Crystal; Space group; Theory; Remark; Result
magnesium bromide (MgBr₂); No. 164; DFT-r2SCAN; -; "conventional cell volume (Z = 1) 83.94 Å³; volume per atom 27.98 Å³"
Rb3NaS2; P-4m2; PET-OMat-S (machine-learned potential); -; unit-cell volume (6 atoms) 218.5 Å³
AlH₆Nd; No. 166; DFT-r2SCAN; -; cell volume V (hexagonal axes, Z = 3) 220.8 Å³
Al₂As₄In₄NSb; No. 6; PET-MAD-S 1.6 (machine-learned potential); -; "unit cell volume 299.3 Å³; number of atoms in the cell 12; volume per atom 24.94 Å³"
CoNi₂Ru; No. 12; DFT-PBE; -; "unit cell volume 93.55 Å³; number of formula units Z 2; volume per atom 11.69 Å³"
S₂Sc₂Se₂Zn; No. 35; DFT (LDA); -; "conventional cell volume 342.0 Å³; number of atoms in the cell 14; volume per atom 24.43 Å³"
B₂InO₆Sc; No. 148; DFT-r2SCAN; -; conventional cell volume (hexagonal axes, 30 atoms) 307.5 Å³
CeInNa₂S₄; No. 10; DFT-r2SCAN; -; unit cell volume (8 atoms) 183.8 Å³
bcc tantalum; -; DFT-PBE; -; cell volume V (2 atoms) 36.57 Å³
FeMgO₂; No. 12; r2SCAN+U; -; "unit cell volume 78.88 Å³; number of atoms in the cell 8; volume per atom 9.860 Å³"
barium disulfide (BaS₂); No. 15; DFT-PBE; -; "cell volume (12 atoms) 359.5 Å³; volume per atom 29.96 Å³"
Mn₂O₄V; No. 1; r2SCAN+U; -; cell volume (Z = 8) 636.2 Å³
Ni2PtP6; P21/c; DFT-r2SCAN; -; "cell volume V 257.9 Å³; number of formula units Z 2; volume per atom 14.33 Å³"
CS2; P42/mnm; r2SCAN+D3(BJ); -; "unit cell volume (Z = 2) 161.6 Å³; volume per atom 26.93 Å³"
zirconium dichloride (ZrCl₂); No. 42; DFT (LDA); -; unit-cell volume (Z = 4) 244.1 Å³
Br₂ITi; No. 38; r2SCAN+U+rVV10; -; "volume of the conventional unit cell (16 atoms) 514.9 Å³; volume per atom 32.18 Å³"
Cd₂STe; No. 8; DFT-r2SCAN; -; "unit cell volume 960.4 Å³; number of formula units Z 8; volume per atom 30.01 Å³"
Ca3Ge3H2; Cmcm; r2SCAN+rVV10; -; "unit cell volume 605.4 Å³; number of atoms in the cell 32"
Cl₆Cs₂MnPd; No. 139; r2SCAN+U+rVV10; -; "unit cell volume 538.6 Å³; number of formula units Z 2"
zirconium (Zr); No. 225; DFT-PBEsol; doubtful; cell volume V (4 atoms) 89.05 Å³
Cd₂S₂SeZn; No. 44; Stillinger-Weber (force field); -; "unit cell volume 289.2 Å³; number of atoms in the cell 12"
MoSe₂Te₂Ti; No. 6; DFT (LDA); -; "unit cell volume 272.3 Å³; number of formula units Z 2"
Cl₆S₂Zr₃; No. 164; DFT-PBEsol; -; "volume of the unit cell 273.5 Å³; number of atoms in the cell 11; volume per atom 24.86 Å³"
silver sulfide bromide (Ag₃SBr); No. 146; DFT-PBEsol; -; "unit cell volume (hexagonal axes) 317.0 Å³; number of formula units Z 3; volume per atom 21.13 Å³"